With r2SCAN+rVV10, we obtain for Li2SnSiS4 [I-42m] a cell volume of 313.6 Å³ and a number of formula units Z of 2.
Calculations on AlLaSi2 [P-3m1] with HISS yield a unit cell volume (8 atoms) of 171.6 Å³.
Calculations on IrPZr [P-62m] with PBEsol yield a unit cell volume (9 atoms) of 136.5 Å³.
Calculations on AuGaTi [F-43m] with WC yield a unit cell volume of 218.6 Å³ and a number of formula units Z of 4.
With vdW-DF-cx, we obtain for Te4Y3 [R3m] a unit cell volume (hexagonal axes, Z = 3) of 673.3 Å³.
With GFN1-xTB (tight binding), we obtain for zinc-blende Si0.5Ge0.5 a cell volume V of 185.1 Å³ and a number of atoms in the cell of 8.
With r2SCAN, we obtain for Ga3ZnZr2 [Fmmm] a volume of the unit cell (Z = 8) of 827.0 Å³.
With r2SCAN+rVV10, we obtain for BiSe [Cmcm] a volume of the conventional unit cell of 216.8 Å³, a number of atoms in the cell of 8 and a volume per atom of 27.10 Å³.
With TM, we obtain for GaNb4S8 [F-43m] a unit cell volume of 990.2 Å³ and a number of formula units Z of 4.
Calculations on NaCl-type terbium antimonide with r2SCAN+rVV10 yield a cell volume V of 236.6 Å³, a number of atoms in the cell of 8 and a volume per atom of 29.57 Å³.
With rev-vdW-DF2, we obtain for Hf2GaSb3 [P-4m2] a unit cell volume (6 atoms) of 132.7 Å³.
With GFN1-xTB (tight binding), we obtain for S5Se3SnW3 [P3m1] (remark: doubtful: it relaxed to a cell whose proportions differ from the given one's by over 8%) a unit cell volume of 213.1 Å³ and a number of formula units Z of 1.
With HSE06, we obtain for AsGe2P3Zn2 [C2] a volume of the conventional unit cell of 331.8 Å³ and a number of formula units Z of 2.
Calculations on PdNiSi2 [Pmn21] with PBEsol yield a conventional cell volume of 106.1 Å³ and a number of formula units Z of 2.
With r2SCAN, we obtain for TiNiSi-type GePtTi a volume of the conventional unit cell (12 atoms) of 186.8 Å³ and a volume per atom of 15.57 Å³.
Calculations on ordered Mg1.5Zn1.5Ag [Pmmm] with r2SCAN yield a unit cell volume of 134.8 Å³ and a number of atoms in the cell of 8.